Computed values

K2PdPt2Te4 (Fmmm) by r2SCAN => conventional cell volume (36 atoms) 1138 Å³, volume per atom 31.62 Å³
orthorhombic ZrSi (Cmmm, No. 65) by LDA => conventional cell volume (Z = 2) 68.53 Å³, volume per atom 17.13 Å³
C10H12N2O3S (P-1) by r2SCAN+rVV10 => unit-cell volume 539.3 Å³, number of atoms in the cell 56, volume per atom 9.630 Å³
orthorhombic CeCr2B6 (Immm, No. 71) by r2SCAN => unit cell volume (18 atoms) 165.6 Å³
orthorhombic ordered Zr0.25Ti0.75S2 (Cmmm, No. 65) by MACE-MPA-0+D3(BJ) (machine-learned potential) => unit cell volume 474.1 Å³, number of atoms in the cell 24, volume per atom 19.75 Å³
SrAuAl3 (I4mm) by r2SCAN => unit cell volume (Z = 2) 214.1 Å³
trigonal Ac2PtO2 (P-3m1, No. 164) by HSE06 => unit cell volume 111.0 Å³, number of formula units Z 1
orthorhombic Y2GeSi (Amm2, No. 38) by r2SCAN => cell volume 177.7 Å³, number of formula units Z 2
Li7CuGa8Te16 (P-4) by r2SCAN => unit cell volume (32 atoms) 946.2 Å³, volume per atom 29.57 Å³
monoclinic CuInO(AsO4) (P21/c, No. 14) by r2SCAN+rVV10 => unit cell volume 775.7 Å³, number of atoms in the cell 64
hexagonal Y2Rh6Al3B (P-6m2, No. 187) by r2SCAN => volume of the conventional unit cell 190.6 Å³, number of formula units Z 1
orthorhombic ordered W0.75Mo0.25O3 (Pmm2, No. 25) by SevenNet-l3i5 (machine-learned potential) => volume of the conventional unit cell 232.1 Å³, number of atoms in the cell 16